compound; symmetry; method; remark; result
MgLa₂GaN; P4/mmm; AM05; without LO-TO splitting; highest Γ-point phonon frequency 474 cm-1
BaCaMgAs2; Cmc21; r2SCAN+rVV10 and r2SCAN; -; "elastic tensor component C44 25.1 GPa; elastic tensor component C55 33.4 GPa; elastic tensor component C66 43.5 GPa"
Ti₆IrGa₅; Immm; r2SCAN meta-GGA; -; ρλ product along the least favorable axis 36.7 ×10⁻¹⁶ Ω m²
Ba2Pt6ZnGe; C2/m; r2SCAN meta-GGA; -; bulk modulus 98 GPa